Computed values

rubidium copper cobalt fluoride Rb2Cu3CoF12 in C2/m
functional: r2SCAN+U
E_hull: 0.0 meV/atom
density of states at the Fermi energy: 0.07 per eV per atom
bare electronic specific heat coefficient γ: 2.9 mJ/(mol K²)
volumetric mass density: 4.09 g cm⁻³